Crystal & Symmetry & Functional & Formation energy [eV atom⁻¹] \\
\hline
ordered NbAs$_{0.5}$P$_{0.5}$ & Pmn2$_{1}$ & DFT (r2SCAN) & -0.8 \\